Calculated properties

VASP (PBE, full mesh) run on 4 µm thick silicon with 1 × 10¹⁵ cm⁻³ background doping and Te–Ga centers finished: energy of the first level measured from the valence-band edge = 0.878 eV, depth of the last level below the bottom of the conduction band = 0.276 eV, log10 of the dark current per unit area = -20.2 A/cm²